m-HfO$_{2}$, sulfur–scandium defect pair (S$_{O}$–Sc$_{Hf}$) by HSE06 (remark: the host may rearrange around S_O–Sc_Hf(+7); S_O–Sc_Hf(+7) may not be converged; a level of S_O–Sc_Hf may be missing) => magnetic moment (q = +7) 0 Bohr magnetons
diamond cubic Si in Fd-3m, germanium–copper defect pair (Ge$_{Si}$–Cu$_{i}$) by HSE06 => magnetic moment (q = +1) 0 Bohr magnetons, magnetic moment (q = 0) 1 Bohr magnetons
alpha-Ge, arsenic–hydrogen defect pair (As$_{Ge}$–H$_{i}$) by HSE06 => magnetic moment (q = 0) 0 Bohr magnetons